{"compound": "TiFeP", "space_group": "Pnma", "method": "PBEsol", "formation energy [eV per atom]": -1.19}
{"compound": "Y2Co3Si5", "space_group": "C2/c", "method": "r2SCAN", "density [g/cm³]": 5.62, "energy above competing phases [meV/atom]": -11, "cohesive energy [eV/atom]": 5.29, "states at Fermi level [per eV per atom]": 0.33}